Computed values

- Pt4Si3Ge (Pm): optB88-vdW unit cell volume 128.5 Å³, number of atoms in the cell 8
- TeO2 (tellurium(IV) oxide) (P21, #4): HSE06 hybrid DFT unit cell volume (12 atoms) 196.4 Å³
- RbBrF6 (rubidium hexafluoridobromate(V)) (R-3m, #166): DFT (PBEsol) (remark: doubtful) unit cell volume (hexagonal axes) 415.2 Å³, number of atoms in the cell 24
- Ca2Ni2Zn15 (R-3m): r2SCAN meta-GGA unit cell volume (hexagonal axes) 870.4 Å³, number of formula units Z 3, volume per atom 15.27 Å³
- Y6PdPtAg4 (I4/mmm): MACE-MPA-0 (machine-learned potential) unit cell volume 561.8 Å³, number of atoms in the cell 24
- ordered Ga0.5In0.5Sb (C2/m, #12): PET-OMAD-S (machine-learned potential) unit cell volume 197.7 Å³, number of atoms in the cell 8
- ordered ZnS0.5Se0.25Te0.25 (Pm, #6): PET-MAD-S 1.6+D3(BJ) (machine-learned potential) unit cell volume 176.8 Å³, number of atoms in the cell 8
- Cs2C2 (caesium acetylide) (Immm, #71): r2SCAN+rVV10 unit cell volume 274.1 Å³, number of formula units Z 2
- perovskite GaErO3: r2SCAN meta-GGA unit cell volume (20 atoms) 215.0 Å³, volume per atom 10.75 Å³
- Mg3Pb3SSe5 (P3m1, #156): r2SCAN meta-GGA unit cell volume 292.6 Å³, number of atoms in the cell 12
- ordered Mn2FeSi2.5Ge0.5 (Imm2, #44): DFT (PBEsol) unit cell volume (24 atoms) 320.2 Å³
- InCdLiI4 (Pnma, #62): r2SCAN meta-GGA unit cell volume (28 atoms) 996.0 Å³